We ran HSE06+D3 on CdZn₂O₃ [No. 36] and found that its total spin moment is 0.00 μB per formula unit.